Calculated properties

At the AM05 level, AlLuZnTe4 (space group I-4, no. 82) shows a cell volume V of 469.3 Å³ and a number of atoms in the cell of 14. According to r²SCAN+rVV10, Ga4SeS3 (space group P63/mmc, no. 194) has a cell volume V of 715.8 Å³ and a number of formula units Z of 4.